Calculated properties

## LiLaNi in P-62m, No. 189
r²SCAN results
net magnetic moment: 0.00 μB per formula unit

## Ag2InF6 in P21/c
r²SCAN results
net magnetic moment: 1.00 μB per formula unit

## Sr2PN3 in Cmce, No. 64
HSE results
net magnetic moment: 0.00 μB per formula unit

## Ba2(SeO3)(SeO4) in P21/m, No. 11
r2SCANh results
net magnetic moment: 0.00 μB per formula unit

## Cs3Ga6IrS12 in R3, No. 146
r²SCAN results
net magnetic moment: 0.00 μB per formula unit

## LiTbMg4 in F-43m, No. 216
r²SCAN results
remark: 4f moments left out
net magnetic moment: 0.00 μB per formula unit

## LuFeZn4 in F-43m
r²SCAN results
remark: another spin order may be lower
net magnetic moment: 1.14 μB per formula unit

## TiVO4 in I41md, No. 109
GGA-PBE results
net magnetic moment: 1.00 μB per formula unit

## Nb4Mo3Pd in Im-3m, No. 229
r2SCAN+rVV10 results
net magnetic moment: 0.00 μB per formula unit

## K2MnCl6 in Fm-3m, No. 225
r²SCAN results
remark: other calculations of this phase find no net moment
net magnetic moment: 3.00 μB per formula unit

## Rh2Sb in Pnma, No. 62
GGA-PBE results
net magnetic moment: 0.00 μB per formula unit

## NaYMg2S4 in P2/c, No. 13
r²SCAN results
net magnetic moment: 0.00 μB per formula unit

## UBr2Cl in P21/m, No. 11
r2SCAN+rVV10 results
remark: the magnetic order is undecided
net magnetic moment: 3.0 μB per formula unit

## Y2MnAsO7 in Imma, No. 74
PBE+U results
remark: another spin order may be lower
net magnetic moment: 4.00 μB per formula unit

## SrCuIn5 in P4/nmm, No. 129
r²SCAN results
net magnetic moment: 0.00 μB per formula unit

## TlTbP2Se6 in P21, No. 4
HSE06+D3 results
remark: 4f moments left out
net magnetic moment: 0.00 μB per formula unit